DFT results

Ru₂CoNiAl₄ (P4/mmm), P4/mmm-ordered, unlike-pair fraction 33% by RPA@r2SCAN => total energy with respect to the P4/mmm configuration with 100% unlike-atom pairs 29.43 meV per atom